Computed values

* HfZr₂Tl₆Ga₃ intermetallic (Fmmm): DFT-PBEsol density 11.72 g/cm³, mean distance to the nearest neighbour 2.931 Å, lattice constant a 5.881 Å, lattice constant b 9.841 Å, lattice constant c 17.60 Å, mean distance from Zr to its 12 nearest neighbours 3.126 Å
* SrAgRhH6 (F-43m): PBEsol+DMFT computed band gap 2.43 eV
* glassy S₇₈Sb₁₃Ge₉: r2SCAN with HSE06's shift (remark: a learned potential made the glass) refractive index at 1550 nm 2.343
* magnesium vanadium oxide (MgV₂O₆) (C2/c), (11-1) face, O-terminated, with V beneath, from the bulk band edges: DFT-r2SCAN surface electron affinity 5.65 eV
* Si₃N₄ (P2/m): DFT-r2SCAN shear modulus 95 GPa, Young's modulus 241 GPa [measured: Si3N4 (hexagonal): Young's modulus = 304 GPa; Si3N4 (phase not stated): shear modulus = 123 GPa]
* Mn₆RuRh intermetallic (P4/mmm): DFT-r2SCAN net moment 1.04 μB per atom
* Ti₅TaFe₄ intermetallic (P4/mmm): DFT-r2SCAN field gradient Vzz (Ta) 5.17 ×10²¹ V/m², field gradient's asymmetry (Ta) 0.00, quadrupole coupling size (Ta) 396 MHz, highest NQR line (Ta) 84.9 MHz
* indium iron selenide (In₇FeSe₈) (Pm), middle pair: DFT (LDA) (remark: doubtful: it includes the strain energy of another functional's geometry) interaction energy of the pair (negative for attraction) -0.157 eV
* RuRhAl2 (Fm-3m): DFT-r2SCAN lattice constant a 5.952 Å, density 8.127 g/cm³, mean distance to the nearest neighbour 2.577 Å, shortest distance between two atoms 2.577 Å
* V2Ru (Cmcm): DFT-r2SCAN computed band gap 0.00 eV
* Ca5Sb3F (I4/mcm), electrons: r2SCAN+SOC (remark: The undoped crystal's own electrons and holes change the coefficient by 10 μV/K or more up to 10¹⁸ per cm³ at 600 K and up to 10¹⁹ at 900 K, and the second set's often at heavier doping and lower temperature too. Those values hang on the gap, and on giving electrons and holes the same relaxation time. r2SCAN usually makes a gap too narrow. HSE06 gives these bands a gap of 0.81 eV) highest power factor over relaxation time (300 K) 11 ×10¹⁰ W/(m K² s), highest power factor over relaxation time (600 K) 29 ×10¹⁰ W/(m K² s), highest power factor over relaxation time (900 K) 43 ×10¹⁰ W/(m K² s)
* magnesium antimonide (Mg₅Sb) (Cmmm), (100) face, 4.4 Å film: BEEF-vdW density of states within about 0.2 eV of the Fermi level 0.549 states/eV per atom
* sodium strontium tantalum oxide (NaSrTa₂O₆) (Cmmm), (100) face: DFT-r2SCAN surface energy 1.23 J/m²
* barium palladium chloride (BaPdCl₄) (Pbcn): r2SCAN+D3(BJ)-ATM energy of formation -1.85 eV per atom
* ruthenium arsenide (RuAs₄) (C222₁): DFT-r2SCAN shear modulus 81 GPa, Young's modulus 198 GPa
* Sr₂Ag₅Ga₅ intermetallic (Pmmm): DFT-r2SCAN net moment 0.00 μB per atom
* cesium thallium titanium bromide (Cs₂TlTiBr₆) (P-1): r2SCAN+U+rVV10 energy above hull 28 meV/atom, density 4.55 g/cm³, formation energy with spin-orbit coupling -1.595 eV/atom
* Zr₃Fe₂Zn₃ intermetallic (P-62m): DFT-r2SCAN magnetisation 0.27 T, spin polarisation at Fermi level 19 %
* Sr₄Mg₃Ag₂ intermetallic (C2/m): DFT-r2SCAN interband ε2 (3 eV) 3.7, interband ε2 (5 eV) 1.7
* amorphous Zr80Cu20: DFT-r2SCAN (remark: a learned potential made the glass) density 6.79 g/cm³
* magnesium nickel oxide (Mg₃NiO₄) (Pm-3m), at 600 K: r2SCAN+U frequency below which heat is carried (50%) 89 cm-1, frequency below which heat is carried (90%) 346 cm-1
* pyrochlore In₂Si₂O₇, +1.8% shear strain between [001] and [110]: DD-r2SCANH computed band gap 4.85 eV
* ZnTe (F-43m), Te on Zn's site: r2SCAN+rVV10 with HSE06 band edges transition level above valence band (+2/+1) 0.16 eV, transition level below conduction band (+2/+1) 2.16 eV, transition level above valence band (+1/0) 0.58 eV, transition level below conduction band (+1/0) 1.74 eV, transition level above valence band (0/-1) 1.42 eV, transition level below conduction band (0/-1) 0.90 eV
* Ti₃RuRh₂ intermetallic (P4/mmm), 99Ru Mössbauer spectrum: DFT-r2SCAN isomer shift against Ru metal (Ru) 0.02 mm/s, quadrupole coupling (Ru) -0.01 mm/s, field gradient Vzz (Ru) -0.115 ×10²¹ V/m², field gradient's asymmetry (Ru) 0.00